First-principles data

Crystal & Symmetry & Theory & Remark & Result \\
\hline
WZr5N6 & C2/m & optB88-vdW & - & unit-cell volume 285.1 Å³; number of atoms in the cell 24 \\
Bi2FeRhO8 & Cmmm & PBEsol & doubtful & unit cell volume 291.5 Å³; number of atoms in the cell 24 \\
Co3TbB2 & P6/mmm & r2SCAN & - & unit cell volume (6 atoms) 64.32 Å³ \\
Sn2YCd & P4/mmm & PET-MAD-S 1.6 (machine-learned potential) & - & unit-cell volume 98.71 Å³; number of formula units Z 1; volume per atom 24.68 Å³ \\
Mg2Zn3Se5 & R3m & LDA & - & cell volume (hexagonal axes) 693.0 Å³; number of formula units Z 3 \\
Cd3Hg3Se2Te4 & Pmm2 & PET-MAD-S 1.6 (machine-learned potential) & - & unit cell volume 398.5 Å³; number of formula units Z 1 \\
GeSi3O8 & P-4m2 & rigid-ion Morse (force field) & - & unit cell volume 215.1 Å³; number of formula units Z 1 \\
Li2WO4 (lithium tungstate) & Fd-3m & r2SCAN & - & volume of the conventional unit cell 602.0 Å³; number of formula units Z 8 \\